At the r²SCAN+rVV10 level, HfPu3Rb4Te8 [R-3m] shows a cell volume (hexagonal axes) of 1791 Å³, a number of atoms in the cell of 48 and a volume per atom of 37.32 Å³.
At the PET-MAD-S 1.6 (machine-learned potential) level, TaTi2ZrGe2 [P4mm] shows a cell volume (Z = 1) of 102.8 Å³.
According to r²SCAN+D3(BJ), SnHfS4 [R3m] has a cell volume (hexagonal axes) of 402.4 Å³ and a number of atoms in the cell of 18.
At the r²SCAN+D3 level, beta-Ga2O3 [C2/m] shows a cell volume (Z = 4) of 208.4 Å³ and a volume per atom of 10.42 Å³.